Compound & Space group & System & Theory & Remark & Result \\
\hline
Au$_2$CaGe$_2$ & I4/mmm, no. 139 & - & r2SCAN meta-GGA & - & centroid of the Ca-projected phonon DOS 128 1/cm; centroid of the Au-projected phonon DOS 61 1/cm; centroid of the Ge-projected phonon DOS 156 1/cm \\
antiperovskite PbCa$_3$O & Pm$\bar{3}$m, no. 221 & - & r²SCAN shifted to the HSE06 gap & - & direct-transition absorption coefficient α(589 nm) 28 per μm; ideal solar cell efficiency η (thickness L = 0.5 μm, direct absorption) 9.9 % \\
IBrCl$_2$ & P$\bar{1}$, no. 2 & - & r²SCAN+rVV10 & - & energy separation ΔE to the next valence band 0.37 eV \\
Nb$_2$NiO$_6$ & P4$_2$/mnm, no. 136 & - & r²SCAN+U & - & electric field gradient V$_{zz}$ at Ni -0.70 ×10²¹ V/m²; η of the EFG at Ni 0.96; modulus of the nickel nuclear quadrupole coupling e²Qq/h 2.74 MHz; highest zero-field quadrupole resonance frequency of the Ni nuclei 1.57 MHz; electric field gradient V$_{zz}$ at Nb 2.94 ×10²¹ V/m²; η of the EFG at Nb 0.89 \\
Fe$_5$Mg & F$\bar{4}$3m, no. 216 & - & r2SCAN meta-GGA & - & 450 nm reflectance 54 %; 550 nm reflectance 56 %; 633 nm reflectance 55 %; 650 nm reflectance 54 % \\
Ag$_4$C$_4$N$_4$Te$_3$S & Pm, no. 6 & +1.5% biaxial strain in the (001) plane & DFT (PBEsol) & - & calculated band gap E$_g$ 1.54 eV \\
CeHTe & P$\bar{6}$m2, no. 187 & - & r2SCAN meta-GGA & - & energy above the convex hull 0.0 meV/atom; cohesion energy 4.25 eV per atom; mass density 6.69 g/cc; formation energy with SOC -1.387 eV per atom \\
CaO₈P₂Ti & P3̄m1, No. 164 & - & r2SCAN meta-GGA & - & pressure derivative of the band gap 26.2 meV/GPa; calculated band gap volume deformation potential -2.36 eV; calculated derivative of the smallest direct gap with respect to ln V -1.46 eV; K 90.2 GPa \\
AgRhMo$_6$ & Pm$\bar{3}$, no. 200 & - & HSE06 hybrid DFT & - & heat of formation 0.28 eV per atom \\
LaTiTaO6 & C2 & holes & r²SCAN + spin-orbit coupling & - & thermoelectric power (TEP) at 900 K with doping of 1e+18 per cubic centimetre 851 uV/K; thermoelectric power (TEP) at 900 K with doping of 1e+19 per cubic centimetre 653 uV/K; thermoelectric power (TEP) at 900 K with doping of 1e+20 per cubic centimetre 455 uV/K; thermoelectric power (TEP) at 900 K with doping of 1e+21 per cubic centimetre 260 uV/K \\
Zr6CuO & P-1 & - & r2SCAN meta-GGA & - & Re(ε) at 633 nm 0.64; imaginary permittivity ε″ at 633 nm 23 \\
VOF & Pmn2$_1$, no. 31 & - & HSE06 hybrid DFT & without scattering by spins & κ$_L$ along a at 300 K (HSE06, BTE) 14.55 W m⁻¹ K⁻¹; phononic thermal conductivity κ$_{ph}$ parallel to the crystallographic b axis at 300 K from the BTE at the HSE06 level 9.92 W m⁻¹ K⁻¹; lattice thermal cond. κ$_{latt}$ ∥ c (T = 300 K, HSE06, Boltzmann eq.) 8.96 W m⁻¹ K⁻¹; average isotopically pure lattice thermal conductivity at 300 K (BTE, HSE06) 11.16 W m⁻¹ K⁻¹; κ$_L$ along the highest-κ$_L$ direction (BTE, HSE06, 300 K) 14.55 W m⁻¹ K⁻¹ \\
Y2Mn3OsSi4 & P-4m2 & - & r2SCAN meta-GGA & - & c$_{13}$ 83.13 GPa; c$_{33}$ 230.0 GPa; c$_{44}$ 104.1 GPa; largest on-site spin moment 3.011 μ_B; ν$_H$ 0.233; polycrystalline longitudinal sound velocity 6.195 km s⁻¹ \\
Sc2Mg3Ga2B8 & P-3m1 & - & r2SCAN meta-GGA & - & net magnetic moment μ 0.00 Bohr magnetons per atom \\
Ga$_4$HgP$_4$Se(11$\bar{2}$0) surface & R3m, no. 160 & terminated by Ga4HgP4Se over Ga4HgP4Se & r2SCAN meta-GGA & - & unoccupied surface-state position below the conduction band edge 0.11 eV; mean in-plane tensile surface stress 0.9 N/m \\
majindeite (Mo$_3$Mg$_2$O$_8$) & - & - & r²SCAN and r²SCAN+U & signs depend on the cell's orientation & electronic part of the linear electro-optic coefficient r$_{51}$ 1.22 pm/V; electronic part of the linear electro-optic coefficient r$_{13}$ 0.69 pm/V; electronic part of the linear electro-optic coefficient r$_{33}$ -2.45 pm/V \\